Calculated properties

r2SCAN+rVV10 gives I-42d MgGeP2(100) on I-42d MgGeAs2(100), fit 3 a minimum atom–atom separation across the interface of 2.42 angstrom.
r2SCAN+rVV10 gives YSe(100) [Fm$\bar{3}$m] on an AlAs(110) [F$\bar{4}$3m] substrate, lattice match 2 a closest atomic contact across the interface of 2.86 angstrom and an interface dipole of -1.79 eV.
r2SCAN+rVV10 gives Cmcm ZrSi2(010) on P4/nmm LaSF(001) a closest atomic contact across the interface of 2.52 angstrom.
r2SCAN+rVV10 gives CrB$_4$(101) [Pnnm] on a SrMnO$_3$(100) [Pm$\bar{3}$m] substrate a closest atomic contact across the interface of 1.40 angstrom and an interface dipole of -1.31 eV.
r2SCAN+rVV10 predicts that Cu$_3$Al(100) [Pmmn] on a BeO(10$\bar{1}$0) [P6$_3$mc] substrate has a closest atomic contact across the interface of 1.91 angstrom and an interface dipole of 1.12 eV.
r2SCAN+rVV10 predicts that LuPd(110) [Pm$\bar{3}$m] on a TlBr(110) [Pm$\bar{3}$m] substrate has a closest atomic contact across the interface of 2.87 angstrom and an interface dipole of -0.240 eV.
r2SCAN+rVV10 predicts that P-3m1 ZrTe2(0001) on P63/mmc K3As(10-10) has a closest atomic contact across the interface of 3.31 angstrom and an interface dipole of 2.85 eV.
r2SCAN+rVV10 predicts that NbB$_2$(10$\bar{1}$1) [P6/mmm] on an AgGaTe$_2$(110) [I$\bar{4}$2d] substrate has a closest atomic contact across the interface of 2.10 angstrom and an interface dipole of 0.09 eV.
r2SCAN+rVV10 predicts that Fddd TiSi2(010) on R-3 ZnGeO3(0001) has a closest atomic contact across the interface of 1.92 angstrom and an interface dipole of 1.20 eV.
r2SCAN+rVV10 gives MnPt(001) [P4/mmm] on a Ba$_2$ZnO$_3$(001) [C2/c] substrate a closest atomic contact across the interface of 2.12 angstrom and an interface dipole of 2.05 eV.
r2SCAN+rVV10 gives NiSi(001) [Pnma] on a SrSe(100) [Fm$\bar{3}$m] substrate a closest atomic contact across the interface of 2.42 angstrom and an interface dipole of 2.00 eV.
r2SCAN+rVV10 predicts that Si$_3$Ge(110) [P$\bar{4}$m2] [diamond structure (100)] on a HfO$_2$(001) [P4$_2$/nmc] substrate has a closest atomic contact across the interface of 1.69 angstrom and an interface dipole of 0.195 eV.
r2SCAN+rVV10 gives Au(100) [Fm$\bar{3}$m] on a CsPbBr$_3$(010) [Pnma] substrate a closest atomic contact across the interface of 2.87 angstrom and an interface dipole of 0.0919 eV.
r2SCAN+rVV10 predicts that P4/mmm BaNb4O6(001) on R-3 CaPdF6(11-20) has a closest atomic contact across the interface of 2.41 angstrom and an interface dipole of -5.91 eV.
r2SCAN+rVV10 gives Pd$_2$Si(10$\bar{1}$0) [P$\bar{6}$2m] on a TiS$_3$(001) [P2$_1$/m] substrate a closest atomic contact across the interface of 2.32 angstrom and an interface dipole of -0.26 eV.
r2SCAN+rVV10 predicts that Fm-3m VN(100) on R-3m CuInO2(11-20) has a closest atomic contact across the interface of 1.89 angstrom and an interface dipole of -0.143 eV.
r2SCAN+rVV10 predicts that P4/mmm TiAlN2(001) [rock salt (100)] on Pnma SrZrO3(010) has a closest atomic contact across the interface of 2.05 angstrom and an interface dipole of -1.07 eV.
r2SCAN+rVV10 gives Cmcm TiSi2(001) on P63mc BeO(10-10) a closest atomic contact across the interface of 1.96 angstrom and an interface dipole of 0.596 eV.
r2SCAN+rVV10 gives Ti$_2$AlN(0001) [P6$_3$/mmc] on a Ca$_2$Pt$_3$O$_8$(0001) [R$\bar{3}$m] substrate a closest atomic contact across the interface of 2.00 angstrom.
r2SCAN+rVV10 gives Ag(110) [Fm$\bar{3}$m] on a Ca$_2$GeO$_4$(100) [Pnma] substrate a closest atomic contact across the interface of 2.34 angstrom and an interface dipole of 1.82 eV.
r2SCAN+rVV10 predicts that Ta(100) [Im$\bar{3}$m] on a CaPtF$_6$(11$\bar{2}$0) [R$\bar{3}$] substrate has a closest atomic contact across the interface of 1.95 angstrom and an interface dipole of -1.97 eV.
r2SCAN+rVV10 gives Ga(001) [Cmce] on a Ge$_2$Sb$_2$Te$_5$(0001) [P$\bar{3}$m1] substrate a closest atomic contact across the interface of 2.89 angstrom and an interface dipole of -0.02 eV.
r2SCAN+rVV10 gives W(110) [Im$\bar{3}$m] on a CuBr(110) [F$\bar{4}$3m] substrate a closest atomic contact across the interface of 2.55 angstrom and an interface dipole of -0.139 eV.
r2SCAN+rVV10 predicts that Pnma TiSi(001) on F-43m InSb(110) has a closest atomic contact across the interface of 2.69 angstrom and an interface dipole of -0.22 eV.
r2SCAN+rVV10 gives I4/m Hf5Te4(100) on Cmcm Ta3N5(001) a closest atomic contact across the interface of 2.10 angstrom and an interface dipole of -0.11 eV.
r2SCAN+rVV10 gives Ta(110) [Im$\bar{3}$m] on a Sr$_4$P$_2$O(001) [I4/mmm] substrate, lattice match 3 a closest atomic contact across the interface of 2.71 angstrom and an interface dipole of 3.27 eV.
r2SCAN+rVV10 predicts that RbO(011) [Immm] on a Si(111) [Fd$\bar{3}$m] substrate has a closest atomic contact across the interface of 3.50 angstrom.
r2SCAN+rVV10 gives GeO$_2$(10$\bar{1}$0) [P3$_1$21] on a SnO$_2$(101) [P4$_2$/mnm] substrate a closest atomic contact across the interface of 1.81 angstrom and an interface dipole of 2.01 eV.
r2SCAN+rVV10 gives Ti$_5$Si$_3$(10$\bar{1}$0) [P6$_3$/mcm] on a Zr$_3$GeO$_8$(001) [I$\bar{4}$2m] substrate a closest atomic contact across the interface of 1.91 angstrom and an interface dipole of -0.42 eV.
r2SCAN+rVV10 gives Pd(110) [Fm$\bar{3}$m] on an InGaN$_2$(100) [Pmc2$_1$] [wurtzite (11-20)] substrate a closest atomic contact across the interface of 2.08 angstrom and an interface dipole of 0.50 eV.
r2SCAN+rVV10 gives Ag$_2$F(01$\bar{1}$1) [P$\bar{3}$m1] on a V$_2$O$_5$(001) [P2$_1$/m] substrate a closest atomic contact across the interface of 2.19 angstrom and an interface dipole of -2.56 eV.
r2SCAN+rVV10 gives Co$_2$MnSn(100) [Fm$\bar{3}$m] on a Ba$_2$In$_2$O$_5$(100) [Ima2] substrate a closest atomic contact across the interface of 1.80 angstrom.